SevenNet-l3i5 (machine-learned potential) run on CaMgLaPt2 (F222, #22) finished: unit cell volume (Z = 4) = 469.2 Å³
PBEsol run on AgSn2 (Pnnm, #58) finished: unit cell volume = 149.0 Å³, number of formula units Z = 2
r2SCAN run on DyCoSi3 (I4mm, #107) finished: unit cell volume (10 atoms) = 153.8 Å³, volume per atom = 15.38 Å³
PET-OMAD-S (machine-learned potential) run on WMo2Si6 (C222, #21) finished: unit cell volume (18 atoms) = 238.5 Å³
HISS+SOC run on Ti3Te4 (R-3, #148) finished: unit cell volume (hexagonal axes, Z = 6) = 1170 Å³, volume per atom = 27.85 Å³
r²SCAN+U run on Fe2O3 (C2/m, #12) finished: unit cell volume (20 atoms) = 221.8 Å³, volume per atom = 11.09 Å³
EAM (force field) run on face-centered cubic Ta finished: unit cell volume (4 atoms) = 73.30 Å³
PET-MAD-S 1.6 (machine-learned potential) run on CdBeSSe (Pmm2, #25) finished: unit cell volume (Z = 1) = 83.10 Å³, volume per atom = 20.77 Å³
BEEF-vdW run on CuC2NH2Br (P-1, #2) finished: unit cell volume = 212.7 Å³, number of atoms in the cell = 14
PBEsol run on SrRhGeSi2 (I4mm, #107) finished: unit cell volume (Z = 2) = 183.5 Å³
PBE run on Hg4Zn4S7Se (P3m1, #156) finished: unit cell volume (16 atoms) = 381.4 Å³
r2SCAN run on LiYB4 (Cmmm, #65) finished: unit cell volume (Z = 4) = 244.8 Å³
r2SCAN run on GaAl2P3 (P3m1, #156) finished: unit cell volume (Z = 1) = 122.8 Å³
RPBE run on SnSiO4 (Cmmm, #65) finished: unit cell volume = 126.9 Å³, number of formula units Z = 2
PBEsol run on Ga3N2As (Imm2, #44) finished: unit cell volume = 173.1 Å³, number of formula units Z = 2, volume per atom = 14.42 Å³
r2SCAN run on CaNb2S6 (P1, #1) finished: unit cell volume (54 atoms) = 1183 Å³, volume per atom = 21.90 Å³